Computed values

| crystal | space group | case | theory | remark | result | observed |
|---|---|---|---|---|---|---|
| Li2Cu2(SO4)3 | C2/c | - | r2SCAN+U | - | calculated direct gap Eg^dir 2.19 eV | - |
| ordered HgSe0.2S0.8 | P3m1 | - | r2SCAN+rVV10 | - | average Bader volume of Hg 25.6 Å3; average Bader volume of Se 29.6 Å3; average Bader volume of S 26.3 Å3 | - |
| silicon monotelluride (SiTe) | R-3m | - | r2SCAN+rVV10 | - | volume per atom 26 Å3/atom | - |
| Pd(110)/LaYO3(100) junction | - | - | r2SCAN+rVV10 | - | minimum distance across the interface d_min 2.05 Å; interface dipole 1.00 eV | - |
| olivine-type Mg2SnS4 | - | - | HSE06 | - | magnetic moment 0.0 μB per atom | - |
| K3LuF6 | C2/m | - | r2SCAN | - | ⟨q_Bader⟩(K) 0.90 e; ⟨q_Bader⟩(Lu) 2.32 e; ⟨q_Bader⟩(F) -0.84 e | - |
| Ba2TiO3H | Immm | - | r2SCAN | - | density of states N(E) averaged over approximately EF ± 0.4 eV 0.320 states/eV per atom; Hill-averaged shear modulus GH 46.41 GPa; VRH-averaged elastic modulus E 119.7 GPa; Poisson's ratio νH in the Hill approximation 0.289; longitudinal sound speed in the polycrystalline material 5.207 km/s; transverse acoustic velocity vT in polycrystalline form 2.835 km/s | - |
| As2SeS2 | P21/c | holes | r2SCAN + SOC | The undoped crystal's own electrons and holes change the coefficient by 10 μV/K or more up to 10¹⁸ per cm³ at 900 K, and the second set's often at heavier doping and lower temperature too. Those values hang on the gap, and on giving electrons and holes the same relaxation time. r2SCAN usually makes a gap too narrow. HSE06 gives these bands a gap of 1.80 eV | Seebeck coefficient α for a doping density of 1e+18/cm³ at 300 K 543 μV K⁻¹; Seebeck coefficient α for a doping density of 1e+19/cm³ at 300 K 349 μV K⁻¹; Seebeck coefficient α for a doping density of 1e+20/cm³ at 300 K 178 μV K⁻¹; Seebeck coefficient α for a doping density of 1e+21/cm³ at 300 K 54 μV K⁻¹ | - |
| Zn2In2S5 | R3m | - | r2SCAN+D4 | - | calculated direct gap Eg^dir 0.36 eV | band gap 2.7 eV (IIIa, 300 K, direct, E perpendicular to c, absorption) |
| CdI2-type rhodium ditelluride | - | - | PBEsol + SOC | - | λe-ph 0.61; percentage of the electron-phonon coupling constant λ from the three lowest branches 63 %; superconducting transition temperature 1.8 K; Tc^aniso 1.8 K; Tc (McMillan) 2.0 K; Tc^AD 2.1 K | RhTe2 (phase not stated): superconducting temperature 1.51 K |
| Sr3Ni2PuO9 | P-3m1 | - | HSE06 | - | calculated band gap in one spin channel 3.35 eV | - |
| LaCuO3 | R-3c | - | r2SCAN+U | - | magnetic moment 0.0 μB per atom | - |